Calculated properties

formula  space group  functional  result
TaW2N3  R32  r²SCAN+SOC  unit-cell volume (hexagonal axes, 18 atoms) 186.7 Å³
B2 CuPd  Pm-3m  rSCAN  cell volume V (Z = 1) 26.60 Å³
Sr3CrFeO6  R-3c  PBE+U  conventional cell volume (hexagonal axes, 66 atoms) 903.5 Å³
C2Br2F4  P21/c  r²SCAN+rVV10  volume of the conventional unit cell (16 atoms) 274.6 Å³
Ta2CrRu  Fm-3m  rSCAN  volume of the unit cell (16 atoms) 242.4 Å³
zinc-blende gallium antimonide  -  SCAN  volume of the unit cell 230.4 Å³; number of formula units Z 4
KAgCuSbS4  I-4  HSE06+D3  unit cell volume (16 atoms) 362.7 Å³; volume per atom 22.67 Å³
ThCCl  P-3m1  r²SCAN+rVV10  cell volume V (6 atoms) 132.7 Å³; volume per atom 22.11 Å³
Ti4Nb3Mo2  P-1  PBEsol  volume of the unit cell 295.2 Å³; number of atoms in the cell 18
KHg4As3  P4/mmm  r2SCAN  unit cell volume (8 atoms) 207.7 Å³; volume per atom 25.96 Å³
LiNdTi2O6  Pbcm  r2SCAN  unit cell volume (Z = 4) 446.0 Å³; volume per atom 11.15 Å³
cubic perovskite strontium zirconate  -  PET-OMat-S (machine-learned potential)  unit-cell volume (Z = 1) 72.69 Å³; volume per atom 14.54 Å³
Zr2MnRu  Fm-3m  r2SCAN  volume of the unit cell (16 atoms) 285.1 Å³
YClBr2  C2/m  PET-OMat-S+D3(BJ) (machine-learned potential)  cell volume V 533.8 Å³; number of atoms in the cell 16
B1 thallium chloride  -  PBEsol  cell volume (8 atoms) 253.4 Å³
ZrSiGe  Pm  r²SCAN+SOC  unit cell volume 105.0 Å³; number of formula units Z 2
PrAgSn  P6_3mc  r2SCAN  volume of the conventional unit cell (Z = 2) 155.0 Å³; volume per atom 25.84 Å³
Pd2Cu11Zn7  P4/mmm  r2SCAN  conventional cell volume 249.8 Å³; number of atoms in the cell 20
NbPd2Pt  P4/mmm  revTPSS  unit cell volume 61.22 Å³; number of atoms in the cell 4; volume per atom 15.31 Å³
Sn  P43212  r2SCAN  cell volume 374.0 Å³; number of atoms in the cell 12
RbCo4Te4  C2/m  r2SCAN  cell volume V 933.8 Å³; number of atoms in the cell 36
V5Cu  P2/m  HSE06  unit-cell volume 77.47 Å³; number of atoms in the cell 6; volume per atom 12.91 Å³
hafnium silicate  Cmmm  PET-OMAD-S (machine-learned potential)  volume of the conventional unit cell 121.2 Å³; number of atoms in the cell 12
NaSr6In2O6  I4/mmm  r2SCAN  unit cell volume (Z = 2) 573.6 Å³